r²SCAN run on Mg2Li (space group I4/mmm) finished: formation energy = -0.06 eV/atom
HSE run on Li4SiO4 (space group P-43m) finished: formation energy = -2.26 eV/atom; vs expt.: Li4SiO4 (P21/m): formation enthalpy = -552.5 kcal/mol (298 K)
GGA-PBEsol run on ZnBaNa2 (space group P4mm) finished: formation energy = 0.01 eV/atom
r²SCAN run on Mn2CuPN4 (space group I-42m) finished: formation energy = -0.38 eV/atom
vdW-DF-cx run on WPb2O5 (space group P4mm) finished: formation energy = -1.70 eV/atom
HSE run on Be3H4F2 (space group C2) finished: formation energy = -1.14 eV/atom
GGA-PBEsol run on C15 Pt2Ca finished: formation energy = -0.92 eV/atom
r²SCAN run on AlZrCN (space group R3m) finished: formation energy = -0.93 eV/atom
r²SCAN run on AlLa (space group Pm-3m) finished: formation energy = -0.38 eV/atom
optB86b-vdW run on KTe2Cl (space group Cmcm) finished: formation energy = -0.97 eV/atom
r²SCAN run on MgCrB4 (space group P6/mmm), no spin finished: formation energy = -0.21 eV/atom
r²SCAN+U+rVV10 run on CrPO4 (space group Imma) finished: formation energy = -2.45 eV/atom